{"formula": "EuNi₂As₂", "sg": "I4/mmm, tetragonal", "xc": "r2SCAN meta-GGA", "net magnetization [μB per atom]": 0.0}
{"formula": "C₁₂H₂₄Cl₄CuN₆O₈S₂", "sg": "P1̄, triclinic", "xc": "r2SCAN+rVV10", "net magnetization [μB per atom]": 0.0}
{"formula": "CuAg₂P", "sg": "P1̄, triclinic", "xc": "r2SCAN+rVV10", "net magnetization [μB per atom]": 0.0}
{"formula": "TlEuOs₂O₈", "sg": "C2/c, monoclinic", "xc": "r2SCAN meta-GGA", "net magnetization [μB per atom]": 0.0}
{"formula": "magnesium telluride", "sg": "F4̄3m, cubic", "xc": "HSE06+D3", "net magnetization [μB per atom]": 0.0}